Calculated properties

compound  symmetry  system  functional  remark  high-frequency dielectric constant with the band gap corrected to the HSE06 value  ε_static (Eg widened to the HSE06 value)
wurtzite aluminum phosphide  -  carriers: electrons  PBEsol, with the gap widened to HSE06's  -  7.5  9.8
1T-zirconium disulfide  P-3m1  -  PBEsol, with the gap widened to HSE06's  -  8.2  37.3
orthorhombic CsDyBeTe3  Cmcm  -  PBEsol, with the gap widened to HSE06's  4f levels left out  5.9  13.3